Calculated properties

Q: What does r2SCAN meta-GGA give for ZrNbO4 in #119?
A: The unit-cell volume (Z = 2) is 165.3 Å³.

Task: estimate the r²SCAN-L result for ZnY3C in #221.
Answer: unit-cell volume (Z = 1) 115.2 Å³

Task: estimate the r²SCAN+rVV10 result for Na2CuBe3P3 in #187.
Answer: unit-cell volume (Z = 2) 283.1 Å³ and volume per atom 15.73 Å³

Task: estimate the vdW-DF3-opt1 result for Pd5ZnAs in P4/mmm.
Answer: unit-cell volume 107.2 Å³ and number of formula units Z 1

Task: estimate the r2SCAN meta-GGA result for Sc2Ge in #129.
Answer: unit-cell volume 123.7 Å³, number of atoms in the cell 6 and volume per atom 20.62 Å³

Q: What does r2SCAN meta-GGA give for Nb2CSb MAX phase?
A: The unit-cell volume is 127.6 Å³ and the number of formula units Z is 2.

Task: estimate the r2SCAN meta-GGA result for RbZnCO3F in #187.
Answer: unit-cell volume (7 atoms) 93.27 Å³

Q: What does DFT (PBEsol) give for Hg2Mn2S3Te in Pm?
A: The unit-cell volume is 181.6 Å³ and the number of formula units Z is 1.

Task: estimate the r2SCAN meta-GGA result for K2BeFeO4 in #82.
Answer: unit-cell volume (Z = 2) 208.8 Å³

Q: What does DFT (PBEsol) give for HfZrO4 in Pmn21?
A: The unit-cell volume (12 atoms) is 118.4 Å³ and the volume per atom is 9.865 Å³.

Q: What does r2SCAN meta-GGA give for MgNiGa6 in #166?
A: The unit-cell volume (hexagonal axes) is 425.8 Å³, the number of atoms in the cell is 24 and the volume per atom is 17.74 Å³.

Task: estimate the MACE-MPA-0 (machine-learned potential) result for HfLi3AuHg in #156.
Answer: unit-cell volume 111.1 Å³, number of formula units Z 1 and volume per atom 18.52 Å³

Q: What does r2SCAN meta-GGA give for AgInSbS4 in #74?
A: The unit-cell volume (28 atoms) is 649.6 Å³.

Q: What does r2SCAN meta-GGA give for Li2BaMg(PO4)2 in #147?
A: The unit-cell volume (14 atoms) is 155.5 Å³.

Task: estimate the r2SCAN meta-GGA result for ordered HgSe0.8S0.2 in #160.
Answer: unit-cell volume (hexagonal axes) 863.7 Å³ and number of atoms in the cell 30

Task: estimate the r²SCAN+rVV10 result for Li2MgSnSe4 in #82.
Answer: unit-cell volume 406.4 Å³ and number of atoms in the cell 16

Q: What does PBE+D3(BJ) give for W3MoS2Te6 in #6?
A: The unit-cell volume is 276.3 Å³ and the number of formula units Z is 1.

Q: What does r2SCAN meta-GGA give for YPtSi2 in #71?
A: The unit-cell volume (32 atoms) is 575.4 Å³.

Task: estimate the RPBE result for Mg3ZnO4 in #65.
Answer: unit-cell volume 161.8 Å³ and number of formula units Z 2

Q: What does r2SCAN meta-GGA give for Nb4Cu3 in I4/mmm?
A: The unit-cell volume is 214.9 Å³ and the number of atoms in the cell is 14.

Task: estimate the vdW-DF-cx result for Cs2CrClBr5 in I4mm.
Answer: unit-cell volume 559.0 Å³, number of atoms in the cell 18 and volume per atom 31.05 Å³

Task: estimate the r2SCAN meta-GGA result for Li3(NH)(NH2) in #6.
Answer: unit-cell volume 64.88 Å³, number of atoms in the cell 8 and volume per atom 8.110 Å³

Task: estimate the DFT (PBEsol) result for MgHgS2 in P-4m2.
Answer: unit-cell volume 95.64 Å³ and number of formula units Z 1

Task: estimate the r2SCAN meta-GGA result for Rb3(SO4)F in #215.
Answer: unit-cell volume (Z = 1) 178.9 Å³

Task: estimate the r²SCAN+rVV10 result for CuAlTe2 in P-4m2.
Answer: unit-cell volume 108.2 Å³, number of atoms in the cell 4 and volume per atom 27.04 Å³

Q: What does r²SCAN+rVV10 give for C8H12Cl2N6O4 in #15?
A: The unit-cell volume is 1157 Å³ and the number of atoms in the cell is 128.

Q: What does DFT (PBEsol) give for BaSrMo2O8 in #6?
A: The unit-cell volume is 192.3 Å³ and the number of formula units Z is 1.

Q: What does PET-MAD-S 1.6+D3(BJ) (machine-learned potential) give for InGaS3 in #36?
A: The unit-cell volume (20 atoms) is 442.8 Å³.

Task: estimate the PET-OMat-S (machine-learned potential) result for Co2Ru4Ge2Si in #38.
Answer: unit-cell volume 239.6 Å³, number of atoms in the cell 18 and volume per atom 13.31 Å³

Task: estimate the DFT-LDA result for Ni3AgInBi in P-6m2.
Answer: unit-cell volume (6 atoms) 92.60 Å³

Task: estimate the EAM (force field) result for W3Mo in #129.
Answer: unit-cell volume 127.0 Å³ and number of formula units Z 2

Q: What does r²SCAN+D3(BJ)-ATM give for ScVO2Br2 in #25?
A: The unit-cell volume is 115.3 Å³ and the number of formula units Z is 1.